Calculated properties

Formula & Space group & System & Method & Calculated band gap [eV] \\
\hline
cubic Na$_{3}$TeO$_{4}$Cl & P$\bar{4}$3m, #215 & - & DD-r2SCANH & 6.5 \\
orthorhombic TlK$_{2}$Br$_{3}$ & Immm, #71 & - & hybrid DFT (HSE06) & 4.5 \\
KNbO3 & Amm2 & +1.12% shear strain between [001] and [100] & HISS & 4.2 \\
hexagonal AsF$_{5}$ & P6$_{3}$/mmc, #194 & - & r2SCAN+D4 & 6.0 \\